DFT results

| crystal | symmetry | theory | result |
|---|---|---|---|
| orthorhombic BaTiP2 | Cmcm | MACE-MPA-0+D3(BJ) (machine-learned potential) | unit-cell volume 366.3 Å³; number of atoms in the cell 16 |
| orthorhombic Ta2PbSi | Pmn21 | PBE | unit cell volume (Z = 2) 159.2 Å³ |
| Pd8Cu2Au3 | P2/m | r²SCAN | unit cell volume 200.7 Å³; number of atoms in the cell 13; volume per atom 15.44 Å³ |
| trigonal HfO2 (hafnium oxide) | P-3m1 | PBE+D3(BJ) | volume of the unit cell 41.78 Å³; number of atoms in the cell 3; volume per atom 13.93 Å³ |
| Pd2P | Fm-3m | r²SCAN | cell volume V (Z = 4) 184.1 Å³ |
| Tb2Co2Al | Immm | PBEsol | unit cell volume 172.6 Å³; number of atoms in the cell 10; volume per atom 17.26 Å³ |
| monoclinic Cs4As2O5 | Cm | r²SCAN+rVV10 | unit cell volume 537.2 Å³; number of atoms in the cell 22 |
| orthorhombic AgCu2AsSe4 | Fmm2 | PBEsol | unit cell volume (32 atoms) 714.7 Å³ |